Q: What does r2SCAN give for the magnesium vanadium oxide Mg5VO6 (space group C2/m)?
A: The conventional cell volume is 226.4 Å³ and the number of formula units Z is 2.

Task: estimate the PBEsol result for the radium magnesium sulfide RaMg2S3 (space group Immm).
Answer: volume of the unit cell (12 atoms) 279.5 Å³ and volume per atom 23.29 Å³

Q: What does r2SCAN give for the hafnium palladium germanide Hf4PdGe4 (space group Pnma)?
A: The unit cell volume (Z = 4) is 643.3 Å³ and the volume per atom is 17.87 Å³.

Q: What does PBEsol give for In4Al2Sb3As3 (space group P3m1)?
A: The cell volume V (12 atoms) is 354.1 Å³.

Q: What does PET-OMat-S+D3(BJ) (machine-learned potential) give for c-BN?
A: The unit-cell volume (8 atoms) is 46.82 Å³.

Q: What does MACE-MPA-0 (machine-learned potential) give for the mercury manganese fluoride HgMnF4 (space group P-43m)?
A: The conventional cell volume is 116.3 Å³ and the number of formula units Z is 1.

Q: What does r²SCAN+rVV10 give for the strontium calcium iridium sulfide Sr2CaIrS6 (space group P2_1/c)?
A: The unit cell volume is 445.9 Å³ and the number of formula units Z is 2.

Q: What does LDA give for MnCoNi4 intermetallic (space group Pmm2) (remark: doubtful)?
A: The unit-cell volume (6 atoms) is 60.08 Å³.

Task: estimate the r2SCAN result for TaMn2Ni9 (space group P4/mmm).
Answer: unit-cell volume (Z = 1) 138.0 Å³ and volume per atom 11.50 Å³

Q: What does PET-OMat-S+D3(BJ) (machine-learned potential) give for RbMgLaMoO6 (space group F-43m)?
A: The unit-cell volume is 502.9 Å³ and the number of atoms in the cell is 40.

Task: estimate the GFN1-xTB (tight binding) result for InB5P6 (space group Amm2).
Answer: cell volume 421.2 Å³, number of atoms in the cell 24 and volume per atom 17.55 Å³

Task: estimate the Stillinger-Weber (force field) result for wurtzite CdTe (space group P6_3mc).
Answer: cell volume (Z = 2) 135.9 Å³ and volume per atom 33.98 Å³

Q: What does r2SCAN give for YNiCuZn (space group R3m)?
A: The unit-cell volume (hexagonal axes, Z = 3) is 202.3 Å³.

Q: What does rev-vdW-DF2 give for CH4N2S (space group P4/nmm)?
A: The unit cell volume (Z = 2) is 178.2 Å³.

Task: estimate the HSE06 result for the lithium nickel oxide LiNiO2 (space group I4_1/a).
Answer: unit-cell volume 265.3 Å³, number of formula units Z 8 and volume per atom 8.290 Å³

Task: estimate the r2SCAN result for the thorium osmium silicide ThOsSi (space group P4/nmm).
Answer: unit cell volume (Z = 2) 124.7 Å³